Calculated properties

r²SCAN predicts that trigonal Ga$_5$InSb$_6$ (P3m1, no. 156) has a volume of the unit cell (Z = 1) of 358.3 Å³.
r2SCAN+SOC predicts that tetragonal GaTaP (P4/nmm, no. 129) has a unit cell volume of 95.00 Å³, a number of atoms in the cell of 6 and a volume per atom of 15.83 Å³.
r²SCAN predicts that cubic NbAg$_3$Se$_4$ (P$\bar{4}$3m, no. 215) has a cell volume V (8 atoms) of 238.7 Å³.
HSE06 gives hexagonal ZrPo (P6$_3$/mmc, no. 194) a unit cell volume (Z = 2) of 103.6 Å³ and a volume per atom of 25.90 Å³.
r2SCANh gives hexagonal TiTl$_2$Ge$_3$O$_9$ (P6$_3$/m, no. 176) a unit cell volume (Z = 2) of 436.5 Å³.
r2SCAN+rVV10 gives cherepanovite (rhodium monoarsenide) a volume of the unit cell (8 atoms) of 123.6 Å³ and a volume per atom of 15.45 Å³.
r²SCAN gives zinc-blende ZnS (F-43m) a conventional cell volume of 156.6 Å³ and a number of atoms in the cell of 8.
MEAM (force field) gives bcc Fe (Im-3m) a cell volume of 23.48 Å³ and a number of atoms in the cell of 2.